crystal	symmetry	method	remark	result
Bi₂MoO₆	P4₂/mnm	DFT (r2SCAN)	-	cell volume 260.6 Å³; number of atoms in the cell 18
C₁₇H₁₃NO	P1̄	r²SCAN+rVV10	-	unit cell volume 586.9 Å³; number of atoms in the cell 64
Y₆Ni₂Ga	Immm	DFT (r2SCAN)	-	unit-cell volume 893.5 Å³; number of formula units Z 4
CuPt-ordered Ga₂PAs	-	GFN1-xTB (tight binding)	-	unit cell volume (hexagonal axes) 277.8 Å³; number of formula units Z 3
AgInS₂ (AIS)	Pmn2₁	DFT (PBEsol)	-	unit-cell volume 192.9 Å³; number of formula units Z 2
Ni₆Al₅Si	Cmmm	hybrid DFT (HSE06)	-	volume of the conventional unit cell (24 atoms) 278.0 Å³
Ba₄AsCl₅	Immm	r²SCAN+rVV10	-	cell volume (20 atoms) 716.6 Å³
Y₂Pd₅Cu	Pbam	DFT (r2SCAN)	-	unit cell volume 269.4 Å³; number of formula units Z 2; volume per atom 16.84 Å³
KTP-type thallium titanyl phosphate	-	PBE+D3	D3 may have made this false	volume of the conventional unit cell 913.9 Å³; number of formula units Z 8
Co₃Al₂Si	P3̄m1	DFT (r2SCAN)	-	conventional cell volume 66.33 Å³; number of atoms in the cell 6; volume per atom 11.05 Å³
La₆BiSe₅	C2/m	PET-OMAD-S (machine-learned potential)	-	unit cell volume 687.1 Å³; number of formula units Z 2
C14 Cu₂Cd	-	DFT (r2SCAN)	-	unit cell volume (Z = 4) 171.5 Å³
ordered MnTe₀.₅Se₀.₅	P6̄m2	DFT (r2SCAN)	-	unit-cell volume (4 atoms) 88.28 Å³
Co2PtPd2Ni3	Pmm2	EAM (force field)	-	unit cell volume 99.38 Å³; number of formula units Z 1; volume per atom 12.42 Å³
AgCuIn₂Se₂S₂	P4̄	DFT (PBE)	-	cell volume V 403.3 Å³; number of formula units Z 2
ZrSe	P6₃/mmc	DFT (PBEsol)	doubtful	volume of the conventional unit cell (4 atoms) 77.25 Å³